{"formula": "ScAgCaS3", "sg": "P21/m, monoclinic", "case": "Va_S, on the 2e position, fractional coordinates 0.69, 0.25, 0.96", "xc": "r2SCAN with HSE06 band edges", "remark": "further charges may be stable; From another starting structure this defect rearranged the whole cell, so a lower form exists, its energies are upper limits, and its levels may be wrong", "zero-phonon transition energy for electron capture by the q = +2 defect [eV]": 1.24, "structural relaxation energy after a defect of charge +2 captures an electron [eV]": 0.99, "⟨ħω⟩ (e⁻ capture, initial q = +2) [meV]": 13, "lower bound to the Huang-Rhys S factor for electron capture at a centre in charge state +2": 78.4, "classical barrier for electron capture by multiphonon emission at a center of charge +2 [eV]": 0.02}
{"formula": "YAlO3 (yttrium orthoaluminate)", "sg": "Pnma, orthorhombic", "case": "Al_i", "xc": "DD-RSH-CAM", "remark": "further charges may be stable", "ZPL energy for hole capture by the +2 charge state [eV]": 5.79, "relaxation energy for hole capture in charge state +2 [eV]": 2.12, "Eem (radiative h⁺ capture, initial charge +2) [eV]": 3.66, "full width at half maximum of the emission band at 300 K for hole capture at charge +2 [eV]": 0.89}
{"formula": "Ge8Se7S", "sg": "P-1", "case": "S vacancy", "xc": "r2SCAN+rVV10 with HSE06 band edges", "remark": "further charges may be stable", "ZPL energy for hole capture by the -1 charge state [eV]": 0.81, "relaxation energy for hole capture in charge state -1 [eV]": 0.43, "average phonon energy for hole capture in charge state -1 [meV]": 11, "lower limit on the Huang–Rhys factor for hole capture by a center of charge -1": 39.7, "ΔEb (classical, nonradiative hole capture, q = -1) [eV]": 0.09, "Eem (radiative h⁺ capture, initial charge -1) [eV]": 0.39}
{"formula": "hexagonal gallium(III) sulfide", "sg": "P61, hexagonal", "case": "Sn_Ga, site at 0.01 0.33 0, multiplicity 6, Wyckoff letter a", "xc": "r2SCAN with HSE06 band edges", "remark": "further charges may be stable", "ZPL energy for hole capture by the -1 charge state [eV]": 1.76, "relaxation energy for hole capture in charge state -1 [eV]": 0.74, "Eem (radiative h⁺ capture, initial charge -1) [eV]": 1.01, "full width at half maximum of the emission band at 300 K for hole capture at charge -1 [eV]": 0.47}